We ran r2SCAN on Y2Ga7 (P-3m1) and found that its computed energy band gap is 0.00 eV. We ran r2SCAN on CaY2ScCo (P4/mmm) and found that its computed energy band gap is 0.00 eV. When a random substitutional alloy of PtxTi1−xSe2 (x = 0.762) (P-3m1) is calculated with HSE06, the computed energy band gap is 0.70 eV. We ran PBEsol on Pb3Zn3S2Te4 (P4mm) and found that its computed energy band gap is 0.00 eV. We ran HSE06 on Mg3Pd4Ga2 (P-3m1) and found that its computed energy band gap is 0.00 eV. When K2SrCdNiS4 (Cm) is calculated with HSE06 (remark: doubtful), the computed energy band gap is 1.56 eV. When ZrNb3C2N2 (Pmmm) is calculated with HSE06, the computed energy band gap is 0.00 eV. When TiIrCoAl (F-43m) (on the lattice of HfIrCoAl) is calculated with HSE06, the computed energy band gap is 0.00 eV. In experiments on Ga2S3 (Cc), the optical gap is 3.44 eV (α, monoclinic). When monoclinic Ga2S3 (Cc) is calculated with LDA, the computed energy band gap is 1.76 eV. When MgScRhSn (F-43m) is calculated with HSE06, the computed energy band gap is 0.00 eV. When RuPtGa2 (Fm-3m) is calculated with HISS, the computed energy band gap is 0.00 eV. When NiCu3In2 (P-3m1) (+2.4% biaxial strain in the (10-10) plane) is calculated with HSE06, the computed energy band gap is 0.00 eV. When CaMg2I6 (P-31m) is calculated with HSE06, the computed energy band gap is 4.03 eV. When LiHgPd2F8 (C2/m) is calculated with HSE06, the computed energy band gap is 0.48 eV. We ran HSE06 on NaAc2InTe4 (P2/m) and found that its computed energy band gap is 1.09 eV. We ran HSE06 on a Nb2Rh(100) slab (I4/mcm) (12.4 Å film) and found that its computed energy band gap is 0.00 eV. We ran optB88-vdW on LaPd2Si (R-3m) and found that its computed energy band gap is 0.00 eV. When KBaNbS4 (Pnma) is calculated with HSE06, the computed energy band gap is 2.97 eV. We ran r2SCAN on IrPdGe4 (P4/mmm) (on the lattice of IrNiGe4) and found that its computed energy band gap is 0.00 eV. When Cu2CdGeSSe3 (Cm) (at 2 GPa) is calculated with HSE12s, the computed energy band gap is 1.33 eV. We ran HSE06 on NTe2O7 (Pnma) and found that its computed energy band gap is 0.00 eV. When Ta2Mo2CN (Pm) is calculated with WC, the computed energy band gap is 0.00 eV. We ran HSE06 on Sc2Rh3Au3 (Pmmm) and found that its computed energy band gap is 0.00 eV. We ran HSE06 on ZrP2Se (Pm) and found that its computed energy band gap is 0.16 eV. We ran HSE06+D3(BJ) on AlTe (R3m) and found that its computed energy band gap is 1.49 eV. We ran HSE06 on a random substitutional alloy of (VxFe1−x)2O3 (x = 0.25) (R-3c) and found that its computed energy band gap is 1.99 eV. In the lab, unstrained PtCu3 (disordered fcc (A1), Fm-3m) shows a band gap of 0 eV (metallic, no gap). When PtCu3 (Pmm2) (-3% uniaxial strain along [010]) is calculated with optB88-vdW, the computed energy band gap is 0.00 eV. We ran HSE06 on BeAu2SiTeSe3 (P1) (on the lattice of BeAg2SiTeSe3) and found that its computed energy band gap is 1.72 eV. When PS3F (Pc) (+2.4% biaxial strain in the (100) plane) is calculated with HSE06+D3, the computed energy band gap is 3.39 eV. When PdGeBi (C2/m) is calculated with r2SCAN, the computed energy band gap is 0.00 eV. When CsZn2BO3Cl2 (R32) (-1.5% biaxial strain in the (0001) plane, other dimensions held) is calculated with GW (G0W0@HSE06), the computed energy band gap is 6.84 eV. When Cu3TaS3Se (R3m) (on the lattice of Cu3VS3Se) is calculated with GW (G0W0@r2SCAN), the computed energy band gap is 2.63 eV.